First-principles data

We ran DFT (r2SCAN) on tetragonal Ba2GaTaO6 in P4/mmm and found that its lowest optical phonon frequency at Γ (imaginary shown as negative) is 83.07 1/cm, its mean coefficient of linear thermal expansion at T = 300 K is 10.75 ppm/K, its mean Gruneisen parameter ⟨γ⟩ (300 K) is 2.028, its CP(T = 300 K) is 209.1 J/(mol K) and its entropy at 298.15 K is 232.6 J/(mol K).